Calculations on ZrO2(111) [Fm-3m]/CoSi2(111) [Fm-3m] with r2SCAN+rVV10 (remark: this method missed its lab check) yield an electronic permittivity of the film along the normal of 5.34. With r2SCAN+rVV10, we obtain for Si2CN4(100) [Aea2]/Ta(100) [Im-3m] (remark: this method missed its lab check) an electronic permittivity of the film along the normal of 2.87.